- spinel cadmium iron oxide [Fd$\bar{3}$m]: MACE-MPA-0 (machine-learned potential) unit-cell volume (56 atoms) 694.6 Å³
- dilanthanum triselenide [C2/c]: r2SCAN unit cell volume (20 atoms) 697.6 Å³, volume per atom 34.88 Å³
- holmium tetraboride [P4/mbm]: r2SCAN cell volume V 200.0 Å³, number of atoms in the cell 20
- RuSiO5 [P1]: r2SCAN+rVV10 conventional cell volume (56 atoms) 692.7 Å³, volume per atom 12.37 Å³
- Tl5GaS4 [P-1]: optB86b-vdW unit cell volume (20 atoms) 552.8 Å³
- HfTi$_{2}$Ni$_{3}$PdAs$_{4}$ [Pm]: r2SCAN conventional cell volume (Z = 1) 169.4 Å³
- Sn$_{2}$SiGeTe$_{8}$ [Pmmm]: MACE-MPA-0 (machine-learned potential) (remark: doubtful: it relaxed to a cell whose proportions differ from the given one's by over 8%) unit cell volume (12 atoms) 397.7 Å³, volume per atom 33.14 Å³
- Ru2Ir2Si3As [P21/c]: r2SCAN unit-cell volume 448.6 Å³, number of formula units Z 4, volume per atom 14.02 Å³
- In4SbAsBi2 [I-4]: r2SCAN unit cell volume 559.3 Å³, number of atoms in the cell 16
- lithium tetrathiophosphate [P$\bar{4}$3m]: HSE06 unit cell volume (8 atoms) 215.3 Å³
- MgCd$_{2}$Hg$_{2}$Se$_{5}$ [I$\bar{4}$m2]: PET-MAD-S 1.6 (machine-learned potential) volume of the conventional unit cell 573.6 Å³, number of formula units Z 2
- Sr$_{7}$Pa$_{4}$HfF$_{44}$ [P1]: r2SCAN cell volume (56 atoms) 887.6 Å³
- Ir$_{4}$Pt [I4/m]: r2SCAN+SOC cell volume 144.3 Å³, number of atoms in the cell 10, volume per atom 14.43 Å³
- La$_{2}$TeSeH$_{2}$ [P$\bar{6}$m2]: PET-MAD-S 1.6 (machine-learned potential) unit cell volume (6 atoms) 130.6 Å³
- MgCd$_{2}$ZnTe$_{4}$ [I$\bar{4}$]: HSEsol volume of the unit cell 514.7 Å³, number of atoms in the cell 16
- HfTi$_{2}$NiPd$_{3}$As$_{4}$ [Pm]: r2SCAN volume of the unit cell (Z = 1) 182.9 Å³
- SrFeSn2Ge [I4mm]: r2SCAN unit-cell volume (Z = 2) 237.1 Å³
- lithium persulfide [P4$_{2}$/mnm]: r2SCAN conventional cell volume 154.8 Å³, number of formula units Z 2
- KCo$_{2}$Se$_{2}$ [I4/mmm]: LDA unit cell volume 179.2 Å³, number of atoms in the cell 10
- Sc$_{2}$NiSe$_{4}$ [Fd$\bar{3}$m]: PET-OMat-S (machine-learned potential) (remark: not the ground state) cell volume 1302 Å³, number of formula units Z 8
- SrC$_{2}$N$_{2}$Se$_{2}$ [C2/c]: PBEsol unit cell volume 560.3 Å³, number of atoms in the cell 28
- MgAuIn [F$\bar{4}$3m]: r2SCAN unit-cell volume 268.8 Å³, number of formula units Z 4, volume per atom 22.40 Å³
- calcite-type vanadium(III) borate [R$\bar{3}$c]: CHGNet 0.3.0 (machine-learned potential) cell volume V (hexagonal axes) 282.1 Å³, number of formula units Z 6
- K2Ca2IBr5 [Amm2]: PET-OMat-S+D3(BJ) (machine-learned potential) unit-cell volume 657.4 Å³, number of formula units Z 2
- V$_{4}$ZrN$_{5}$ [R$\bar{3}$m]: PBEsol cell volume (hexagonal axes) 272.4 Å³, number of formula units Z 3
- Ti$_{2}$AgB$_{2}$ [Cmmm]: SevenNet-0 (machine-learned potential) unit cell volume (Z = 2) 121.6 Å³
- Cs$_{2}$CdSe$_{2}$ [Ibam]: PBEsol cell volume 747.9 Å³, number of atoms in the cell 20
- Ba$_{4}$SnP [P4/mmm]: MS2 cell volume (Z = 1) 254.6 Å³, volume per atom 42.43 Å³
- Mg$_{6}$SO$_{3}$Se$_{2}$ [P1]: PBEsol volume of the conventional unit cell 206.2 Å³, number of formula units Z 1, volume per atom 17.18 Å³
- L12 ZrAl3 [Pm-3m]: r2SCAN+SOC volume of the conventional unit cell 68.03 Å³, number of atoms in the cell 4
- La3AlO6 [Cmc21]: PBEsol conventional cell volume (40 atoms) 607.9 Å³
- GeO2 [P63/mmc]: r2SCAN unit cell volume 249.2 Å³, number of formula units Z 4